Computed values

At the r2SCAN level, NbPd12Al3 [P4/mmm] shows a unit cell volume (Z = 1) of 235.4 Å³ and a volume per atom of 14.71 Å³. At the PET-OMat-S (machine-learned potential) level, Pd2NiSn4 [R-3m] shows a unit cell volume (hexagonal axes, Z = 3) of 438.1 Å³ and a volume per atom of 20.86 Å³. According to LDA, Au2CuSn [P4/mmm] has a unit cell volume of 66.68 Å³, a number of formula units Z of 1 and a volume per atom of 16.67 Å³. At the r2SCAN level, TiNbNi2Zn2 [P-3m1] shows a unit cell volume of 80.15 Å³ and a number of atoms in the cell of 6. According to GFN1-xTB (tight binding), hcp palladium [P6_3/mmc] has a unit cell volume (2 atoms) of 31.74 Å³. At the r2SCAN level, ZrNbB2 [Amm2] shows a unit cell volume (8 atoms) of 99.60 Å³. At the MS-B86bl level, Ce2GaAl4Si [Amm2] shows a unit cell volume of 314.7 Å³, a number of atoms in the cell of 16 and a volume per atom of 19.67 Å³. At the MACE-MPA-0 (machine-learned potential) level, La2RuSe [R-3m] shows a unit cell volume (hexagonal axes) of 330.0 Å³ and a number of formula units Z of 3. At the SevenNet-0 (machine-learned potential) level, Cr3N2 [R-3c] shows a unit cell volume (hexagonal axes) of 276.3 Å³ and a number of formula units Z of 6. At the PBEsol level, YAuZn2Ge [I4mm] shows a unit cell volume of 182.8 Å³ and a number of formula units Z of 2. According to LDA, Pb2CdSeSTe [Cm] has a unit cell volume (24 atoms) of 623.8 Å³ and a volume per atom of 25.99 Å³. According to r2SCAN, Cu16Zn7NiSn8Se24S8 [P1] has a unit cell volume (64 atoms) of 1417 Å³. According to PBE, In2GaAlP4 [Pmm2] has a unit cell volume of 187.9 Å³ and a number of formula units Z of 1. According to r2SCAN, α-sodium hexafluoroaluminate has a unit cell volume (Z = 2) of 230.6 Å³. At the PBEsol level, HfTi3Si4 [Pmmm] shows a unit cell volume of 118.8 Å³ and a number of formula units Z of 1. According to PBE+D3(BJ), Bi2Sb2SeTe5 [Cm] has a unit cell volume of 636.5 Å³ and a number of formula units Z of 2. At the PBEsol level, Na2UF8 [I4/mmm] shows a unit cell volume (Z = 2) of 326.9 Å³ and a volume per atom of 14.86 Å³. According to SevenNet-0+D3(BJ) (machine-learned potential), Hg3PO4I [P2_13] has a unit cell volume (Z = 4) of 628.8 Å³. According to AM05, RhNiCuSn [F-43m] has a unit cell volume of 218.8 Å³ and a number of formula units Z of 4. At the PET-OMat-S+D3(BJ) (machine-learned potential) level, HfZrSe10 [Amm2] shows a unit cell volume of 603.8 Å³, a number of formula units Z of 2 and a volume per atom of 25.16 Å³. According to r2SCAN, HgGaAlO4 [Imma] has a unit cell volume of 314.7 Å³ and a number of atoms in the cell of 28. According to r2SCAN, MgMnAs [P4/nmm] has a unit cell volume of 103.8 Å³, a number of atoms in the cell of 6 and a volume per atom of 17.30 Å³. At the rev-vdW-DF2 level, SnGeSb4S3Te5 [Pm] shows a unit cell volume of 406.5 Å³ and a number of atoms in the cell of 14. According to RPBE, InGaAl2O6 [R3] has a unit cell volume (hexagonal axes, 30 atoms) of 310.7 Å³. According to r2SCAN, Na2HgSiO4 [I-42m] has a unit cell volume of 220.8 Å³ and a number of atoms in the cell of 16. At the r2SCAN level, AuCu3Zn4 [P4/mmm] shows a unit cell volume (Z = 1) of 106.3 Å³. At the PBE+D3(BJ) level, W2SeTe3 [P3m1] shows a unit cell volume of 138.5 Å³ and a number of formula units Z of 1. According to GAM, ZrMnCoGe [F-43m] has a unit cell volume (16 atoms) of 217.3 Å³. At the SCAN level, rock-salt ytterbium phosphide shows a unit cell volume (Z = 4) of 173.6 Å³ and a volume per atom of 21.70 Å³. According to PET-OMAD-S (machine-learned potential), Zn2SSe [P-4m2] has a unit cell volume of 82.96 Å³ and a number of formula units Z of 1. According to r2SCAN+U, Cs2PuBr6 [Fm-3m] has a unit cell volume (Z = 4) of 1396 Å³. At the vdW-DF-cx level, V2MnFe [P4/mmm] shows a unit cell volume (Z = 1) of 46.11 Å³.